Computed values

compound & space group & system & method & intrinsic (phonon-limited) resistivity ρe-ph at T = 300 K (r²SCAN plus SOC correction, if any) [μΩ-cm] & electron λ_mfp (300 K, r2SCAN, any SOC correction applied) [nm] \\
\hline
Nb2SiS & P-6m2 & spin-orbit: if heavy & phonons alone in r2SCAN, at 300 K & 37.26 & 11.8 \\